Computed values

EuB4O7 [Pmn21]
functional: DFT (r2SCAN)
net spin moment: 0.6 μB per atom

SrGaF5 [P212121, no. 19]
functional: r2SCAN shifted to the HSE06 gap
long-wavelength limit of the optical refractive index n∞: 1.47
electronic dielectric constant: 2.15
n(589 nm): 1.47
double refraction at long wavelengths: 0.006
birefringence at 589 nm: 0.006
Abbe number Vd: 110

Cs2RbTaS2Se2 [Cmm2, no. 35]
functional: hybrid DFT (HSE06)
calculated density: 4.063 g/cc
average distance from each atom to its closest neighbor: 2.741 angstrom
a-axis lattice constant: 10.58 angstrom
lattice constant b: 13.10 angstrom
c-axis lattice parameter: 8.893 angstrom

ordered In0.5GaAl0.5S3 (001) [C2/c, no. 15], 9.3 Å film
functional: SCAN+rVV10
surface ionization potential: 6.8 eV

C44H30N4 [P-1, no. 2]
functional: r2SCAN+rVV10
mean Bader effective charge QB of C: 0.06 e
mean Bader effective charge QB of H: 0.09 e
mean Bader effective charge QB of N: -1.28 e

tetragonal TaO2(110)/hexagonal Na3Sb(0001) interface
functional: r2SCAN+rVV10
shortest nearest-neighbor distance across the interface: 2.25 angstrom
interfacial dipole energy: 1.44 eV

C10H16Cl4N6Pd [P-1, no. 2]
functional: r2SCAN+rVV10
C44: 8.2 GPa
C55: 6.3 GPa
C66: 7.7 GPa
C14: 5.8 GPa
C15: 1.7 GPa
C16: -3.6 GPa

fcc Cu(100)/cubic CaO(100) interface
functional: r2SCAN+rVV10
remark: this method failed a lab check: work of separation
W_sep: 0.797 J/m2

C3H8CoN2O6 [P212121, no. 19]
functional: hybrid DFT (HSE06)
calculated minimum direct band gap: 4.84 eV

RbCr5S8 [C2/m, no. 12]
functional: DFT (r2SCAN)
C46: 9.5 GPa

Sr3Cu4Sb4 [Immm, no. 71]
functional: DFT (r2SCAN)
ε2 at 3 eV excluding the intraband (Drude) term: 18
ε2 at 5 eV excluding the intraband (Drude) term: 7.6

ordered Mg0.2Hg0.8S (001) [I-4m2, no. 119], a half-occupied layer of Hg termination above S and Mg, from the bulk band edges
functional: r2SCAN+rVV10
surface ionization potential: 5.8 eV

TbAgTe2 [P-421m, no. 113]
functional: r2SCAN+rVV10
remark: 4f levels left out
energy above the convex hull: 0.0 meV atom⁻¹
calculated density: 7.39 g/cc
formation energy E_f calculated with spin–orbit coupling (SOC): -1.070 eV per atom

Sn0.52Ga0.24Zn0.24O1.64 glass
functional: r2SCAN+rVV10
remark: a learned potential made the glass; this method failed its lab check; its conductivities tend to be low
Allen–Feldman (AF) thermal conductivity at T = 300 K: 0.815 W/m·K
thermal diffusivity (300 K): 0.319 mm²/s

cubic CaTe(100)/hexagonal BeO(11-20) interface
functional: r2SCAN+rVV10
W_sep: 0.379 J/m2
shortest nearest-neighbor distance across the interface: 2.76 angstrom
interfacial dipole energy: 0.276 eV

RbK2AlAs2 [Ibam, no. 72]
functional: r2SCAN+rVV10
m*h,∥c: 0.67 m_0
mh* (∥ a): 0.73 m_0
m*h,b: 9.2 m_0

HgH2P4O12 [P21/c, no. 14]
functional: DFT (r2SCAN)
Vzz at the H nucleus: 1.96 ×10²¹ V/m²
electric field gradient asymmetry η at the hydrogen nucleus: 0.08
absolute value of the nuclear quadrupole coupling constant of hydrogen: 0.135 MHz
highest-frequency H NQR line: 0.104 MHz

C9H6EuN3O7 [P-1, no. 2]
functional: r2SCAN+rVV10
in-plane hole effective mass m*h,∥: 13 m_0
hole DOS effective mass: 5.7 m_0
Nv at 300 K: 3.4e+20 per cm³
splitting between the top valence band and the next same-spin band: 0.01 eV
energy distance to the opposite-spin VBM: 0.11 eV

ordered CdGe0.5Si0.5P2 [I-4, no. 82]
functional: PET-MAD-S 1.6 (machine-learned potential)
VRH shear modulus G: 37.02 GPa
isotropic Young's modulus in the Voigt–Reuss–Hill (VRH) scheme: 95.02 GPa
stiffness matrix element C11: 111.4 GPa
stiffness matrix element C12: 56.06 GPa
stiffness matrix element C13: 57.96 GPa
stiffness matrix element C33: 93.69 GPa

Pb4S2SeTe [Pm]
functional: HSE12s
calculated largest energy gap near the Fermi level: 0.574 eV
calculated HOMO-LUMO gap: 0.574 eV

Ce5Si3 [P63/mcm, no. 193]
functional: DFT (r2SCAN)
calculated density: 5.95 g/cc
lab value: Ce5Si3 (I4/mcm): density = 6.079 g/cm³ (X-ray)

SrB2S4 [P21/c, no. 14], at 600 K
functional: DFT (r2SCAN)
frequency at which the normalised accumulated lattice thermal conductivity for 100 nm crystallites reaches 50%: 59 1/cm
frequency at which the normalised accumulated lattice thermal conductivity for 100 nm crystallites reaches 90%: 322 1/cm

MgSc2NbN4 [P2/m, no. 10]
functional: DFT (r2SCAN)
position of the reflectivity dip: 660 nm
reflectance at the dip: 15 %

RbYbO2 [R-3m, no. 166]
functional: SCAN+rVV10
electron band mass: 0.56 m_0

InPS4 [P21/c, no. 14]
functional: r2SCAN+rVV10
mean Bader effective charge QB of In: 1.38 e
mean Bader effective charge QB of P: 1.49 e
mean Bader effective charge QB of S: -0.72 e

CaTiPt2Al [I-4m2]
functional: PBEsol+SOC
DOS near EF (about ±0.2 eV): 0.843 states/eV per atom

SrEuTe2 [R-3m, no. 166]
functional: r2SCAN+rVV10
mean Bader effective charge QB of Sr: 1.47 e
mean Bader effective charge QB of Eu: 1.41 e
mean Bader effective charge QB of Te: -1.44 e

SrRhAl9 [P63/mmc]
functional: DFT (r2SCAN)
mean Bader effective charge QB of Sr: 1.34 e
mean Bader effective charge QB of Rh: -4.85 e
mean Bader effective charge QB of Al: 0.39 e

Sr2Cu2Au [C2/m, no. 12]
functional: DFT (r2SCAN)
ωp: 3.42 eV
rms band velocity at the Fermi level: 5.12 ×10⁵ m/s
interconnect figure of merit ρλ: 23.6 ×10⁻¹⁶ Ω m²
lowest plasma frequency ωp: 3.18 eV
maximum plasma energy ħω_p: 3.70 eV
figure of merit ρλ along the optimal transport axis: 21.0 ×10⁻¹⁶ Ω m²

HfGe2O6 [C2/c, no. 15]
functional: GW (G0W0@r2SCAN)
calculated energy gap: 7.0 eV

C4H10Se [P1, no. 1], +1% biaxial strain in the (010) plane
functional: rVV10
directionally averaged hole effective mass (harmonic mean): 5.324 m_0

YNb2Si2 [I4/mmm, no. 139]
functional: DFT (r2SCAN)
ωp: 4.02 eV
rms band velocity at the Fermi level: 6.01 ×10⁵ m/s
interconnect figure of merit ρλ: 19.6 ×10⁻¹⁶ Ω m²
lowest plasma frequency ωp: 2.63 eV
maximum plasma energy ħω_p: 4.56 eV
figure of merit ρλ along the optimal transport axis: 16.3 ×10⁻¹⁶ Ω m²